{"compound": "Ca3Pd6Sn5", "space_group": "Pmmn", "method": "r²SCAN", "Ca-3d N(EF) per eV per Ca atom": 0.31, "Pd-4d N(EF) per eV per Pd atom": 0.26, "Sn-5s N(EF) per eV per Sn atom": 0.053, "Sn-5p N(EF) per eV per Sn atom": 0.54}
{"compound": "Sc6As2PTe3", "space_group": "C2/m", "method": "r²SCAN", "Sc-3d N(EF) per eV per Sc atom": 0.72, "As-4s N(EF) per eV per As atom": 0.004, "As-4p N(EF) per eV per As atom": 0.051, "P-3p N(EF) per eV per P atom": 0.034, "Te-5s N(EF) per eV per Te atom": 0.003, "Te-5p N(EF) per eV per Te atom": 0.071}
{"compound": "Zn2Pt2Zr", "space_group": "P21/m, monoclinic", "method": "r²SCAN", "Zr-4d N(EF) per eV per Zr atom": 0.62, "Pt-5d N(EF) per eV per Pt atom": 0.15, "Zn-3d N(EF) per eV per Zn atom": 0.008}
{"compound": "BiIn3Pd12", "space_group": "P4/mmm, tetragonal", "method": "r²SCAN", "Pd-4d N(EF) per eV per Pd atom": 0.62, "In-5s N(EF) per eV per In atom": 0.17, "In-5p N(EF) per eV per In atom": 0.16, "Bi-6s N(EF) per eV per Bi atom": 0.024, "Bi-6p N(EF) per eV per Bi atom": 0.24}
{"compound": "Cu3La", "space_group": "Pnma, orthorhombic", "method": "r²SCAN", "La-5d N(EF) per eV per La atom": 0.85, "La-4f N(EF) per eV per La atom": 0.093, "Cu-3d N(EF) per eV per Cu atom": 0.074}
{"compound": "CuSmP2", "space_group": "I4/mmm, tetragonal", "method": "r²SCAN", "Sm-5d N(EF) per eV per Sm atom": 0.13, "Cu-3d N(EF) per eV per Cu atom": 0.10, "P-3p N(EF) per eV per P atom": 0.23}
{"compound": "PdIrRu", "space_group": "P3m1, trigonal", "method": "r²SCAN", "Ru-4d N(EF) per eV per Ru atom": 0.86, "Ir-5d N(EF) per eV per Ir atom": 0.95, "Pd-4d N(EF) per eV per Pd atom": 1.11}
{"compound": "Au3RuY4", "space_group": "P4/mmm, tetragonal", "method": "r²SCAN", "Y-4d N(EF) per eV per Y atom": 0.62, "Ru-4d N(EF) per eV per Ru atom": 0.45, "Au-5d N(EF) per eV per Au atom": 0.096}
{"compound": "InNiEr", "space_group": "P-62m, hexagonal", "method": "r²SCAN", "Er-5d N(EF) per eV per Er atom": 0.97, "Ni-3d N(EF) per eV per Ni atom": 0.53, "In-5s N(EF) per eV per In atom": 0.027, "In-5p N(EF) per eV per In atom": 0.75}
{"compound": "Hf2TaSe6", "space_group": "C2/m", "method": "r2SCAN+rVV10", "Hf-5d N(EF) per eV per Hf atom": 0.37, "Ta-5d N(EF) per eV per Ta atom": 1.15, "Se-4p N(EF) per eV per Se atom": 0.10}
{"compound": "Au5Sc", "space_group": "Cmmm, orthorhombic", "method": "r²SCAN", "Sc-3d N(EF) per eV per Sc atom": 0.67, "Au-5d N(EF) per eV per Au atom": 0.086}
{"compound": "Ni9La2Ba", "space_group": "R-3m, rhombohedral", "method": "r²SCAN", "Ba-5d N(EF) per eV per Ba atom": 0.27, "La-5d N(EF) per eV per La atom": 0.29, "La-4f N(EF) per eV per La atom": 0.031, "Ni-3d N(EF) per eV per Ni atom": 0.59}
{"compound": "ZrZn", "space_group": "Pm-3m", "method": "r²SCAN", "Zr-4d N(EF) per eV per Zr atom": 0.23, "Zn-3d N(EF) per eV per Zn atom": 0.004}
{"compound": "TiY", "space_group": "Pbcm, orthorhombic", "method": "r²SCAN", "Y-4d N(EF) per eV per Y atom": 0.15, "Ti-3d N(EF) per eV per Ti atom": 0.17}
{"compound": "SnIn6Ca", "space_group": "P4/mmm, tetragonal", "method": "r²SCAN", "Ca-3d N(EF) per eV per Ca atom": 0.44, "In-5s N(EF) per eV per In atom": 0.10, "In-5p N(EF) per eV per In atom": 0.34, "Sn-5s N(EF) per eV per Sn atom": 0.074, "Sn-5p N(EF) per eV per Sn atom": 0.32}
{"compound": "Be8Os3Ta", "space_group": "P3m1, trigonal", "method": "r²SCAN", "Ta-5d N(EF) per eV per Ta atom": 0.29, "Os-5d N(EF) per eV per Os atom": 0.59}
{"compound": "Zn3Au2Ca", "space_group": "P6/mmm, hexagonal", "method": "r²SCAN", "Ca-3d N(EF) per eV per Ca atom": 0.50, "Au-5d N(EF) per eV per Au atom": 0.064, "Zn-3d N(EF) per eV per Zn atom": 0.007}
{"compound": "Al2BaGe2", "space_group": "I4/mmm, tetragonal", "method": "r²SCAN", "Ba-5d N(EF) per eV per Ba atom": 0.13, "Al-3p N(EF) per eV per Al atom": 0.15, "Ge-4s N(EF) per eV per Ge atom": 0.050, "Ge-4p N(EF) per eV per Ge atom": 0.29}
{"compound": "PtCu2AuZn4", "space_group": "Pmm2", "method": "r²SCAN", "Pt-5d N(EF) per eV per Pt atom": 0.21, "Cu-3d N(EF) per eV per Cu atom": 0.085, "Au-5d N(EF) per eV per Au atom": 0.060, "Zn-3d N(EF) per eV per Zn atom": 0.006}
{"compound": "IrRhZrY", "space_group": "P4mm, tetragonal", "method": "r²SCAN", "Y-4d N(EF) per eV per Y atom": 0.55, "Zr-4d N(EF) per eV per Zr atom": 0.65, "Rh-4d N(EF) per eV per Rh atom": 0.54, "Ir-5d N(EF) per eV per Ir atom": 0.69}
{"compound": "IrGaSr3O7", "space_group": "Cm, monoclinic", "method": "r²SCAN", "Sr-4d N(EF) per eV per Sr atom": 0.038, "Ga-4s N(EF) per eV per Ga atom": 0.001, "Ga-4p N(EF) per eV per Ga atom": 0.002, "Ir-5d N(EF) per eV per Ir atom": 1.49, "O-2p N(EF) per eV per O atom": 0.24}
{"compound": "B2 ScRu", "space_group": "Pm-3m", "method": "r²SCAN", "Sc-3d N(EF) per eV per Sc atom": 0.40, "Ru-4d N(EF) per eV per Ru atom": 0.84}
{"compound": "Cd3La4Li", "space_group": "I4/mmm, tetragonal", "method": "r²SCAN", "La-5d N(EF) per eV per La atom": 1.38, "La-4f N(EF) per eV per La atom": 0.11, "Cd-4d N(EF) per eV per Cd atom": 0.016}
{"compound": "CuRhFe2", "space_group": "I4/mmm, tetragonal", "method": "r²SCAN", "Fe-3d N(EF) per eV per Fe atom": 0.62, "Rh-4d N(EF) per eV per Rh atom": 0.35, "Cu-3d N(EF) per eV per Cu atom": 0.078}
{"compound": "GaCoLa2", "space_group": "P21/m, monoclinic", "method": "r²SCAN", "La-5d N(EF) per eV per La atom": 0.93, "La-4f N(EF) per eV per La atom": 0.11, "Co-3d N(EF) per eV per Co atom": 0.56, "Ga-4s N(EF) per eV per Ga atom": 0.045, "Ga-4p N(EF) per eV per Ga atom": 0.51}
{"compound": "Ga2ZnY2", "space_group": "P4/mbm, tetragonal", "method": "r²SCAN", "Y-4d N(EF) per eV per Y atom": 0.60, "Zn-3d N(EF) per eV per Zn atom": 0.014, "Ga-4s N(EF) per eV per Ga atom": 0.027, "Ga-4p N(EF) per eV per Ga atom": 0.33}
{"compound": "RhFeTi2", "space_group": "P4/mmm, tetragonal", "method": "r²SCAN", "Ti-3d N(EF) per eV per Ti atom": 0.63, "Fe-3d N(EF) per eV per Fe atom": 0.40, "Rh-4d N(EF) per eV per Rh atom": 0.33}
{"compound": "Bi6La5Ba", "space_group": "C2/m, monoclinic", "method": "r2SCAN+rVV10", "Ba-5d N(EF) per eV per Ba atom": 0.20, "La-5d N(EF) per eV per La atom": 0.17, "La-4f N(EF) per eV per La atom": 0.094, "Bi-6s N(EF) per eV per Bi atom": 0.002, "Bi-6p N(EF) per eV per Bi atom": 0.60}
{"compound": "SnIn2Au3", "space_group": "Immm, orthorhombic", "method": "r²SCAN", "Au-5d N(EF) per eV per Au atom": 0.074, "In-5s N(EF) per eV per In atom": 0.13, "In-5p N(EF) per eV per In atom": 0.37, "Sn-5s N(EF) per eV per Sn atom": 0.086, "Sn-5p N(EF) per eV per Sn atom": 0.57}
{"compound": "Ga2Ir2Ca", "space_group": "I4/mmm, tetragonal", "method": "r²SCAN", "Ca-3d N(EF) per eV per Ca atom": 0.10, "Ir-5d N(EF) per eV per Ir atom": 0.38, "Ga-4s N(EF) per eV per Ga atom": 0.031, "Ga-4p N(EF) per eV per Ga atom": 0.24}
{"compound": "Zn3Cu2Hf3", "space_group": "P-62m, hexagonal", "method": "r²SCAN", "Hf-5d N(EF) per eV per Hf atom": 1.46, "Cu-3d N(EF) per eV per Cu atom": 0.23, "Zn-3d N(EF) per eV per Zn atom": 0.021}
{"compound": "NbTi5C3", "space_group": "C2/m, monoclinic", "method": "r²SCAN", "Ti-3d N(EF) per eV per Ti atom": 0.80, "Nb-4d N(EF) per eV per Nb atom": 0.55, "C-2p N(EF) per eV per C atom": 0.056}